compound, space group, method, result
Ti4Pt, "R-3m, No. 166", r2SCAN+SOC, "cell volume V (hexagonal axes, 15 atoms) 240.6 Å³"
FeBPO4(OH)2, P3221, r2SCAN+U, volume of the unit cell (66 atoms) 627.0 Å³
SnSi3O8, "C2, No. 5", DFT (LDA), unit cell volume 305.7 Å³; number of atoms in the cell 24; volume per atom 12.74 Å³
RbCa2La2BiFe2TiO12, "P-1, No. 2", DFT (r2SCAN), cell volume V (42 atoms) 588.8 Å³
MnTaV2O8, "Cmmm, No. 65", DFT (r2SCAN), cell volume V (24 atoms) 248.4 Å³; volume per atom 10.35 Å³
Fr2KAlCl6, "Fm-3m, No. 225", PET-MAD-S 1.6 (machine-learned potential), unit cell volume (Z = 4) 1220 Å³
Th2Pt2Au2InSn, "P-3m1, No. 164", DFT (PBEsol), volume of the conventional unit cell (8 atoms) 174.4 Å³; volume per atom 21.80 Å³
Zr2CSb, "R-3m, No. 166", PET-OMat-S (machine-learned potential), "volume of the conventional unit cell (hexagonal axes, Z = 3) 219.1 Å³"
LiZr2Te2S, "R-3m, No. 166", hybrid DFT (HSE06), "conventional cell volume (hexagonal axes, Z = 3) 395.6 Å³"
TaRuAgCo, Pmmm, DFT (LDA), cell volume 55.11 Å³; number of formula units Z 1
AuSbAsCl, "R3m, No. 160", DFT (PBEsol), unit cell volume (hexagonal axes) 283.0 Å³; number of formula units Z 3
ZnTiF6 (zinc hexafluorotitanate), "Fm-3m, No. 225", vdW-DF, cell volume V (32 atoms) 502.6 Å³; volume per atom 15.71 Å³